Simulation summary

Task: estimate the r²SCAN result for HfMnAs2 (No. 164).
Answer: calculated band-gap energy 0.00 eV

Q: What does GW (G0W0 from r2SCAN) give for Fe(SO4)F (C2/c)?
A: The calculated band-gap energy is 4.25 eV.

Q: What does HSE06 give for Cs2KRbTe2Se4 (No. 8)?
A: The calculated band-gap energy is 1.73 eV.

Task: estimate the HSE06 result for Li6CoBr8 (No. 225).
Answer: calculated band-gap energy 3.83 eV

Q: What does HSE06 give for Na2FeGeCl6 (No. 1)?
A: The calculated band-gap energy is 3.68 eV.

Task: estimate the HSE03+SOC result for Hf3ZrN4 (Pmm2).
Answer: calculated band-gap energy 0.00 eV

Q: What does HSE06 give for LiNi3Cl8 (No. 12)?
A: The calculated band-gap energy is 0.00 eV.

Q: What does r²SCAN give for CeScSi3 (No. 63)?
A: The calculated band-gap energy is 0.00 eV.

Task: estimate the HSE06 result for K2LaNpTe4 (No. 10).
Answer: calculated band-gap energy 1.58 eV

Q: What does r2SCAN+rVV10 give for Sr2UNpS6 (No. 14)?
A: The calculated band-gap energy is 0.42 eV.

Q: What does r²SCAN give for Cd3Zn3S2Te4 (No. 156) ([1-100], [0001] shear strain component = +1.12%)?
A: The calculated band-gap energy is 0.47 eV.

Task: estimate the HSE06 result for InGa3P2As2 (No. 38).
Answer: calculated band-gap energy 1.30 eV